At the DFT (LDA) level, Ba₂ZrPbO₆ (P4/mmm) shows a unit-cell volume (Z = 1) of 148.9 Å³. According to DFT-r2SCAN, Cu₆WO₁₂ (R-3) has a unit cell volume (hexagonal axes, Z = 3) of 633.8 Å³. According to DFT-r2SCAN, IrPd2Al4 (Cmmm) has a unit cell volume (Z = 2) of 213.0 Å³. According to DFT-PBEsol, CaCu₃Si₂ (C2/m) has a unit cell volume (Z = 4) of 372.9 Å³. According to DFT-r2SCAN, LiVO₃ (lithium metavanadate) (C2/c) has a cell volume V of 514.4 Å³ and a number of formula units Z of 8. At the DFT-PBEsol level, MgAu₃In₂ (P-3m1) (remark: doubtful: it relaxed to a cell whose proportions differ from the given one's by over 8%) shows a volume of the unit cell (Z = 1) of 113.5 Å³ and a volume per atom of 18.91 Å³. According to MS2, TiNbGaC (P-6m2) has a conventional cell volume (8 atoms) of 110.5 Å³ and a volume per atom of 13.81 Å³. According to DFT-r2SCAN, VRh₆Pt₅ (Cmmm) has a volume of the unit cell (Z = 2) of 342.0 Å³ and a volume per atom of 14.25 Å³. At the rev-vdW-DF2 level, VMo₃Se₇Te (P3m1) shows a volume of the unit cell of 251.2 Å³, a number of atoms in the cell of 12 and a volume per atom of 20.93 Å³. According to DFT-HSE06, MgCd₂S₂Te (Cm) has a cell volume (12 atoms) of 331.8 Å³ and a volume per atom of 27.65 Å³. At the r²SCAN+rVV10 level, CuAlSeS (Pmc21) shows a cell volume V of 157.3 Å³, a number of atoms in the cell of 8 and a volume per atom of 19.66 Å³. At the PET-OMat-S (machine-learned potential) level, ordered Sr₀.₅Ca₀.₅S₃ (P-4) shows a unit cell volume (8 atoms) of 174.3 Å³. According to DFT-r2SCAN, NaLuF₄ (sodium lutetium fluoride) (I4₁/amd) has a volume of the unit cell (Z = 4) of 301.0 Å³. At the EAM (force field) level, CoPd (R-3m) shows a unit-cell volume (hexagonal axes, 6 atoms) of 79.26 Å³. According to DFT-r2SCAN, NaMn₂TlAs₂ (P4/nmm) has a unit cell volume (12 atoms) of 270.2 Å³. According to MACE-MPA-0 (machine-learned potential), Cs₂RuBr₂Cl₄ (I4/mmm) has a cell volume V of 631.0 Å³, a number of atoms in the cell of 18 and a volume per atom of 35.06 Å³.